DFT results

CsNb₄O₆ in P4/mmm, no. 123; r²SCAN; volume of the conventional unit cell (11 atoms): 147.5 Å³; volume per atom: 13.41 Å³
Ti₂Co₃Ni₂Al₃ in P4mm, no. 99; PET-OMat-S (machine-learned potential); volume of the conventional unit cell (10 atoms): 124.2 Å³; volume per atom: 12.42 Å³
Rb₃TlO₃ in C2/m, no. 12; r²SCAN; volume of the conventional unit cell: 636.7 Å³; number of formula units Z: 4
Ge3As2Te6 in R-3m; optB86b-vdW; volume of the conventional unit cell (hexagonal axes): 897.9 Å³; number of atoms in the cell: 33; volume per atom: 27.21 Å³
Sr₂HfSnO₆ in C2/m, no. 12; r²SCAN; volume of the conventional unit cell: 269.4 Å³; number of atoms in the cell: 20
K₆Cl₅Br in P2/m, no. 10; MACE-MPA-0 (machine-learned potential); volume of the conventional unit cell: 402.3 Å³; number of atoms in the cell: 12
GaVSe₄ in P2₁2₁2, no. 18; r²SCAN (remark: doubtful); volume of the conventional unit cell (Z = 2): 252.0 Å³
ZnSc₂CrO₆ in P1̄, no. 2; r2SCAN+U; volume of the conventional unit cell: 238.8 Å³; number of formula units Z: 2
Cs₂PdF₃Br in Amm2, no. 38; r²SCAN; volume of the conventional unit cell: 364.2 Å³; number of atoms in the cell: 14; volume per atom: 26.02 Å³
NaYMg2S4 in P2/c; r²SCAN; volume of the conventional unit cell: 318.2 Å³; number of formula units Z: 2
Y₂O₂Se in P3̄m1, no. 164; PBEsol; volume of the conventional unit cell: 84.33 Å³; number of atoms in the cell: 5
C₁₀H₁₃N₃O₃ in P2₁, no. 4; r2SCAN+rVV10; volume of the conventional unit cell: 494.2 Å³; number of formula units Z: 2
Pb3Ge2Sn in Imm2; LDA; volume of the conventional unit cell: 373.6 Å³; number of formula units Z: 2; volume per atom: 31.13 Å³
K2NiF4-type Ca₂SiO₄ in I4/mmm, no. 139; PBEsol; volume of the conventional unit cell: 147.3 Å³; number of formula units Z: 2
La₂Mo₂C₃ in C2/m, no. 12; r²SCAN; volume of the conventional unit cell: 231.4 Å³; number of atoms in the cell: 14; volume per atom: 16.53 Å³
Sc₂PdAg in Fm3̄m, no. 225; PET-OMat-S (machine-learned potential); volume of the conventional unit cell (Z = 4): 307.3 Å³